Simulation summary

Calculations on Li2CdF4 in C2/m with HSE06 hybrid DFT yield a calculated smallest valence-to-conduction band separation at the same k-point of 6.61 eV.